- YbBiCl6 (space group C2): r2SCAN+rVV10 total spin moment per formula unit 0.00 μB
- LiScZrTe4 (space group P3m1, no. 156): r2SCAN+rVV10 net magnetic moment 0.00 μB per formula unit
- Sr3Sc2P4 (space group Pnma): r2SCAN total magnetic moment 0.00 μB per formula unit
- ErCuGe (space group P63mc, no. 186): PBE (remark: 4f moments left out) magnetic moment 0.00 μB/formula unit
- NaGdSi2N4 (space group I-4, no. 82): r2SCAN (remark: the magnetic order is undecided) net moment per formula unit 7.00 μB
- CuVO3 (space group Pnma, no. 62): r2SCAN+U total spin moment 0.00 μB/formula unit
- MnIn2SeS3 (space group P1, no. 1): r2SCAN+rVV10 total spin moment per formula unit 0.00 μB
- Bi3RuFe2O9 (space group P-3m1): HSE06 (remark: another spin order may be lower) magnetic moment 11.00 μB per formula unit